Simulation summary

Calculations on LaYBi intermetallic (Cmcm) with r²SCAN+rVV10 yield a conventional cell volume of 374.4 Å³ and a number of atoms in the cell of 12.
Calculations on CoCuAl₂ intermetallic (Cmme) with PET-OMat-S (machine-learned potential) yield a cell volume of 200.3 Å³ and a number of atoms in the cell of 16.
With r²SCAN+rVV10, we obtain for rubidium indium telluride (RbIn₂Te₄) (C2/m) a unit cell volume of 1039 Å³ and a number of atoms in the cell of 28.
With rigid-ion Morse (force field), we obtain for LiNbO3-type TiZnO₃ a conventional cell volume (hexagonal axes) of 303.4 Å³, a number of formula units Z of 6 and a volume per atom of 10.11 Å³.
With PBE+D4, we obtain for zinc blende InP a unit cell volume (Z = 4) of 204.3 Å³.
With GGA-PBE, we obtain for tantalum beryllium boride (Ta₂BeB₆) (P6/mmm) a cell volume V of 77.94 Å³ and a number of atoms in the cell of 9.
With r²SCAN+rVV10, we obtain for Pb3In4O12 (P-1) a volume of the unit cell of 489.4 Å³ and a number of atoms in the cell of 38.
Calculations on calcium nickel ruthenium boride (CaNiRuB₂) (I4̄m2) with r²SCAN yield a unit cell volume (10 atoms) of 137.1 Å³.
Calculations on CdVBi2 (R-3m) with GGA-PBEsol yield a unit-cell volume (hexagonal axes, 12 atoms) of 288.0 Å³.
Calculations on yttrium hafnium tantalum nitride (YHf₂Ta₄N₈) (P2/m) with r²SCAN yield a volume of the conventional unit cell (15 atoms) of 180.6 Å³ and a volume per atom of 12.04 Å³.
Calculations on Ni7PdSe8 (P-3m1) with SevenNet-l3i5 (machine-learned potential) yield a unit cell volume (16 atoms) of 253.5 Å³ and a volume per atom of 15.84 Å³.
With PET-OMAD-S (machine-learned potential), we obtain for WZrGe₂Si₂ (C2/m) a cell volume of 187.5 Å³ and a number of formula units Z of 2.